Calculated properties

LAK run on Sr2CdZnO2Te2 (P3m1) finished: direction-averaged hole mass mh (harmonic mean) = 0.399 mₑ